{"compound": "triclinic Se3Sn", "space_group": "#1", "method": "r2SCAN+rVV10", "volume of the conventional unit cell [Å³]": 2182, "number of formula units Z": 20}
{"compound": "Zr3Al2", "space_group": "P4/mbm", "method": "r2SCAN meta-GGA", "volume of the conventional unit cell (Z = 2) [Å³]": 205.3}
{"compound": "tetragonal Cu2RhTi", "space_group": "#99", "method": "r2SCAN+rVV10", "volume of the conventional unit cell (Z = 1) [Å³]": 52.72, "volume per atom [Å³]": 13.18}
{"compound": "tetragonal B2CErNi2", "space_group": "#139", "method": "PET-OMat-S (machine-learned potential)", "volume of the conventional unit cell (Z = 2) [Å³]": 128.5}
{"compound": "Ni3Zn", "space_group": "Cmmm", "method": "r2SCAN meta-GGA", "volume of the conventional unit cell [Å³]": 88.00, "number of atoms in the cell": 8, "volume per atom [Å³]": 11.00}
{"compound": "hexagonal C2Hf3S2Ti", "space_group": "#187", "method": "r2SCAN meta-GGA", "volume of the conventional unit cell [Å³]": 227.7, "number of atoms in the cell": 16, "volume per atom [Å³]": 14.23}
{"compound": "cubic Ba2HfO6Zr", "space_group": "#225", "method": "DFT (PBE)", "volume of the conventional unit cell [Å³]": 597.2, "number of atoms in the cell": 40}
{"compound": "hexagonal Fe4GaInN2", "space_group": "#187", "method": "MACE-MPA-0 (machine-learned potential)", "volume of the conventional unit cell [Å³]": 90.77, "number of atoms in the cell": 8}
{"compound": "trigonal O3Sc2", "space_group": "#164", "method": "DFT (PBEsol)", "volume of the conventional unit cell [Å³]": 54.33, "number of formula units Z": 1, "volume per atom [Å³]": 10.87}
{"compound": "Li2CO3", "space_group": "C2/m", "method": "DFT (PBEsol)", "volume of the conventional unit cell [Å³]": 212.9, "number of atoms in the cell": 24, "volume per atom [Å³]": 8.870}
{"compound": "orthorhombic As6Cs2KRb", "space_group": "#42", "method": "DFT (PBEsol)", "volume of the conventional unit cell [Å³]": 1440, "number of formula units Z": 4}
{"compound": "Rb2BiNbO6", "space_group": "P4mm", "method": "r2SCAN meta-GGA", "volume of the conventional unit cell [Å³]": 142.8, "number of formula units Z": 1}
{"compound": "tetragonal MnPd6Sb", "space_group": "#123", "method": "r2SCAN meta-GGA", "volume of the conventional unit cell [Å³]": 124.2, "number of atoms in the cell": 8}
{"compound": "triclinic Bi6F22Ti", "space_group": "#2", "method": "r2SCAN meta-GGA", "volume of the conventional unit cell [Å³]": 442.8, "number of atoms in the cell": 29}
{"compound": "monoclinic As2Ni", "space_group": "#15", "method": "DFT (PBEsol)", "volume of the conventional unit cell [Å³]": 204.7, "number of formula units Z": 4, "volume per atom [Å³]": 17.06}
{"compound": "trigonal B2GaInN4", "space_group": "#156", "method": "DFT (PBEsol)", "volume of the conventional unit cell (8 atoms) [Å³]": 75.37}
{"compound": "AgTlTe", "space_group": "Pnma", "method": "DFT (PBE)", "volume of the conventional unit cell (12 atoms) [Å³]": 346.2}
{"compound": "orthorhombic CuV2", "space_group": "#69", "method": "PET-MAD-S 1.6 (machine-learned potential)", "volume of the conventional unit cell [Å³]": 151.4, "number of atoms in the cell": 12}
{"compound": "cubic GeHf", "space_group": "#216", "method": "MS2", "volume of the conventional unit cell [Å³]": 219.5, "number of formula units Z": 4}
{"compound": "SrCaMo2O8", "space_group": "I-4", "method": "DFT-LDA", "volume of the conventional unit cell [Å³]": 313.0, "number of formula units Z": 2}
{"compound": "rhombohedral Ga2La2Te", "space_group": "#166", "method": "r2SCAN+rVV10", "volume of the conventional unit cell (hexagonal axes, Z = 3) [Å³]": 415.2}
{"compound": "Hf2Ir3Pt3B2", "space_group": "P4mm", "method": "r2SCAN meta-GGA", "volume of the conventional unit cell [Å³]": 148.0, "number of formula units Z": 1}
{"compound": "orthorhombic S2Sb2Te", "space_group": "#62", "method": "r2SCAN+D4", "volume of the conventional unit cell [Å³]": 557.0, "number of atoms in the cell": 20}
{"compound": "Ge2Si", "space_group": "P-3m1", "method": "MACE-MPA-0 (machine-learned potential)", "volume of the conventional unit cell (Z = 2) [Å³]": 133.5}